Simulation summary

| compound | symmetry | functional | result |
|---|---|---|---|
| Ca2FeMoO6 | Fm-3m | MACE-MPA-0 (machine-learned potential) | unit cell volume (40 atoms) 499.6 Å³ |
| Fr2MoAuI6 | Fm-3m, cubic | DFT-PBEsol | unit cell volume 1513 Å³; number of formula units Z 4 |
| green phase BaYb2CuO5 | - | HSEsol | unit cell volume 463.0 Å³; number of atoms in the cell 36 |
| Ga7InN8 | Cmmm, orthorhombic | PET-MAD-S 1.6 (machine-learned potential) | unit cell volume 314.1 Å³; number of atoms in the cell 32; volume per atom 9.816 Å³ |
| Al2Cu | P-3m1, trigonal | PET-OMat-S (machine-learned potential) | unit cell volume 43.94 Å³; number of atoms in the cell 3 |
| Pb2MgNSb | P4/mmm, tetragonal | PET-OMat-S (machine-learned potential) | unit cell volume (5 atoms) 117.6 Å³ |
| SnGe | P63mc, hexagonal | DFT (LDA) | unit cell volume 110.3 Å³; number of formula units Z 2 |
| HfMoB4 | Pmmm, orthorhombic | DFT-PBEsol | unit cell volume (6 atoms) 55.10 Å³; volume per atom 9.183 Å³ |
| LuCu6Ta7O22 | C2, monoclinic | r²SCAN+U | unit cell volume 859.0 Å³; number of atoms in the cell 72 |
| Rb2KZrSeClF4 | P4mm, tetragonal | DFT (r2SCAN) | unit cell volume 257.2 Å³; number of atoms in the cell 10; volume per atom 25.72 Å³ |
| LiCoC4O4 | P-43m, cubic | DFT (r2SCAN) | unit cell volume 171.9 Å³; number of atoms in the cell 10 |
| Ca4OCl6 | P63mc, hexagonal | r²SCAN+rVV10 | unit cell volume (22 atoms) 477.6 Å³ |
| V4Pd | Fmmm, orthorhombic | DFT-PBEsol | unit cell volume 266.0 Å³; number of formula units Z 4 |
| Na2NiIO6 | C2/m | DFT (r2SCAN) | unit cell volume (20 atoms) 218.6 Å³ |
| Cd2ZnS3 | Cmc21 | r²SCAN+rVV10 | unit cell volume (Z = 4) 551.0 Å³; volume per atom 22.96 Å³ |
| Ti3Ru2Os3Be2 | R-3m, rhombohedral | DFT (r2SCAN) | unit cell volume (hexagonal axes) 397.2 Å³; number of atoms in the cell 30 |
| Li2Ba2Mg2O5 | P-3m1, trigonal | rigid-ion Morse (force field) | unit cell volume (Z = 1) 138.6 Å³; volume per atom 12.60 Å³ |
| Zn3SbBr3 | Pm, monoclinic | rev-vdW-DF2 | unit cell volume 213.6 Å³; number of formula units Z 1 |
| Zr5Pb3 | P63/mcm | B3LYP | unit cell volume 387.4 Å³; number of formula units Z 2 |
| AgVF7 | C2, monoclinic | r²SCAN+U | unit cell volume 523.8 Å³; number of formula units Z 4 |
| NiO2 | P63mc, hexagonal | HSE06+D3 | unit cell volume (6 atoms) 60.22 Å³ |
| Zr10N8H | P-1, triclinic | DFT (r2SCAN) | unit cell volume 241.7 Å³; number of formula units Z 1 |
| YPdAu4 | R3m, rhombohedral | MACE-MPA-0 (machine-learned potential) | unit cell volume (hexagonal axes) 348.2 Å³; number of formula units Z 3 |
| KAsSe2 | C2/c, monoclinic | DFT (r2SCAN) | unit cell volume (Z = 4) 515.8 Å³; volume per atom 32.24 Å³ |
| Hf2As2BrI | Pmm2 | PBE+D3(BJ) | unit cell volume 161.8 Å³; number of atoms in the cell 6 |
| Hg3SbI3 | Pm, monoclinic | r²SCAN+rVV10 | unit cell volume 262.0 Å³; number of formula units Z 1 |
| IrPt | R-3m, rhombohedral | revPBE | unit cell volume (hexagonal axes) 90.93 Å³; number of formula units Z 3; volume per atom 15.15 Å³ |
| Ir2PtNiAl2 | P4mm | PET-OMat-S (machine-learned potential) | unit cell volume 81.70 Å³; number of formula units Z 1; volume per atom 13.62 Å³ |
| InAl3As2Sb2 | Pm, monoclinic | DFT-PBEsol | unit cell volume 216.7 Å³; number of formula units Z 1 |
| Li8Th3HfTe12 | C2, monoclinic | DFT (r2SCAN) | unit cell volume (48 atoms) 1396 Å³ |
| Y2IrSi2 | P4/mbm, tetragonal | DFT-PBEsol | unit cell volume (10 atoms) 184.4 Å³ |
| L12 HfRh3 | - | rVV10 | unit cell volume 62.84 Å³; number of formula units Z 1; volume per atom 15.71 Å³ |